Task: estimate the r2SCAN result for CsZn4(BO3)3 (P2/c) (T = 300 K).
Answer: κ_ph 1.8 W/m·K, lattice thermal conductivity κ_pure of isotopically pure material 1.8 W/m·K, lattice thermal conductivity at a grain size of 100 nm 1.4 W/m·K, lattice thermal diffusivity (D_lat) 0.82 mm²/s, isochoric volumetric heat capacity 2.14 MJ/(m³ K) and heat-capacity-weighted anharmonic linewidth (% of frequency) 3.1

Task: estimate the r2SCAN result for barium hexafluorostannate (R-3).
Answer: enthalpy of formation -3.38 eV/atom